DFT results

Formula & Space group & System & Functional & Softest optical mode frequency at q = 0 (negative if unstable) [cm⁻¹] \\
\hline
SnS2 & Fd-3m & -2.4% uniaxial strain along [001] & CHGNet 0.3.0 (machine-learned potential) & 57.51 \\